DFT results

| Crystal | Symmetry | Functional | Result |
|---|---|---|---|
| CrV3Se8 | R-3m, no. 166 | r²SCAN+rVV10 | local magnetic moment on Cr -2.52 μ_B; local magnetic moment on V 1.09 μ_B |
| MnFeSi4 | P4/mmm, no. 123 | r2SCAN | local magnetic moment on Mn 0.74 μ_B; local magnetic moment on Fe 0.20 μ_B |
| Cs2LiNpI6 | R-3m, no. 166 | r²SCAN+U | local magnetic moment on Np 3.85 μ_B |
| Ti2PtGa3 | P63/mmc | r2SCAN | local magnetic moment on Ga 0.00 μ_B |
| Sc2Co3Zn | R-3m, no. 166 | r2SCAN | local magnetic moment on Sc -0.26 μ_B; local magnetic moment on Co 1.66 μ_B |
| CrTiO4 | P2/c, no. 13 | r²SCAN+U | local magnetic moment on Cr 1.75 μ_B; local magnetic moment on Ti 0.07 μ_B |
| NiPd4 | R-3m | r2SCAN | local magnetic moment on Ni 1.14 μ_B |
| HfMn6Co6 | Immm, no. 71 | r2SCAN | local magnetic moment on Hf -0.56 μ_B |
| CrI2Br | C2/m, no. 12 | r²SCAN+U+rVV10 | local magnetic moment on Cr 3.04 μ_B; local magnetic moment on I -0.10 μ_B; local magnetic moment on Br -0.06 μ_B |
| TlCa2PuBr8 | P2/m, no. 10 | r²SCAN+rVV10 | local magnetic moment on Pu 4.80 μ_B |
| KCaTiCl6 | C2/c, no. 15 | r²SCAN+U+rVV10 | local magnetic moment on Ti 0.84 μ_B |
| BiMnO4 | I41/amd, no. 141 | r²SCAN+U | local magnetic moment on Mn 1.65 μ_B |